According to MACE-MPA-0+D3(BJ) (machine-learned potential), tetragonal Mg2SeS (P4/mmm) has an enthalpy of mixing ΔH_mix from the Fm-3m end members MgSe and MgS of 25.97 meV atom⁻¹.